Computed values

According to DFT-r2SCAN, Ba₂LaSbO₆ (R-3, rhombohedral) has a distance to the convex hull of 0.0 meV per atom, a cohesive energy (E_coh) of 5.62 eV atom⁻¹, a theoretical density of 6.49 g/cm³ and an E_form (SOC) of -2.859 eV atom⁻¹. At the DFT-r2SCAN level, ScSnNbO6 (P42nm) shows a main Raman peak position of 598 1/cm, an area % of the strongest Raman peak of 25, a Raman scattering efficiency S of the strongest mode of 190 ×10⁻⁹ per cm per sr, a Raman scattering efficiency dS/dΩ summed over all modes of 750 ×10⁻⁹ per cm per sr and a directionally averaged high-frequency permittivity of 4.82. At the r²SCAN+SOC level, valence-band holes in BaSr₅S₆ (C2/m, monoclinic) shows a maximum S²σ/τ at room temperature for abs(S) ≥ 100 μV/K of 11 ×10¹⁰ W/(m K² s). At the r²SCAN shifted to the HSE06 gap level, potassium tetrafluorobromate(III) (I4/mcm, tetragonal) shows a static index of refraction (electronic only) of 1.60, a high-frequency dielectric constant ε_∞ of 2.57, a refractive index at a wavelength of 589 nm of 1.63, a long-wavelength refractive-index anisotropy of 0.164, an optical birefringence at 589 nm of 0.176 and an Abbe's number of 35.